According to r2SCAN, ordered InP0.4As0.6 (I-4m2) has a direction-averaged hole mass mh (harmonic mean) of 0.084 m_e. At the SCAN level, wurtzite magnesium telluride shows a heat of formation of -0.99 eV per atom. Experiment gives MgTe (P63mc) a formation enthalpy of -208 kJ/mol (wurtzite (B4), 298 K). At the r²SCAN+rVV10 level, TlAuPuSe3 (Cmcm) shows an average QTAIM charge of Tl of 0.61 e, an average QTAIM charge of Au of -0.14 e, an average QTAIM charge of Pu of 1.78 e and an average QTAIM charge of Se of -0.75 e. According to PBEsol+DMFT, the (001) surface of Pt5NiCu6 (Immm) (11.4 Å film) has a largest lasting magnetic moment of any d shell in the paramagnetic regime of 0.651 Bohr magnetons and a largest instantaneous d-shell magnetic moment of 1.031 Bohr magnetons.